Formula	Functional	Electron effective mass mn* (density of states) [mₑ]	Electron effective density of states (Nc) at 300 K [cm⁻³]	E(next same-spin CB) − E(lowest CB) [eV]	Effective mass of a hole (m*h) [mₑ]	Valence-band density-of-states effective mass [mₑ]	Effective valence band density of states (300 K) [cm⁻³]
1T-MnLi2O2	r²SCAN+U	0.50	8.9e+18	0.91	6.6	7.9	5.6e+20